DFT results

crystal  space group  functional  remark  result
CdAgNaSiS2Se2  No. 1  r²SCAN+D3(BJ)  -  unit cell volume (Z = 1) 191.2 Å³
VNbSi4 (vanadium niobium silicide)  No. 12  DFT (PBEsol)  -  volume of the conventional unit cell 162.5 Å³; number of formula units Z 2
Mg-Mn-Ga compound MgMn6Ga6  No. 191  DFT (PBEsol)  doubtful  unit cell volume 177.8 Å³; number of formula units Z 1
PaAsTe  No. 139  r²SCAN+rVV10  -  unit cell volume 301.8 Å³; number of formula units Z 4
Y-Co-Zn compound YCoZn4  No. 216  r²SCAN+rVV10  -  unit cell volume (24 atoms) 360.7 Å³
ordered AlSe0.5S0.5  No. 8  rev-vdW-DF2  -  unit cell volume 192.5 Å³; number of atoms in the cell 8
Mg2Zn3CdSe4Te2  P1  MACE-MPA-0+D3(BJ) (machine-learned potential)  -  unit cell volume (Z = 1) 320.5 Å³; volume per atom 26.70 Å³
Rb4OBrCl  No. 63  r²SCAN+rVV10  -  unit-cell volume (Z = 4) 962.4 Å³